{"formula": "LuSbO4", "sg": "C2/c", "xc": "DFT-PBEsol", "bulk modulus [GPa]": 161}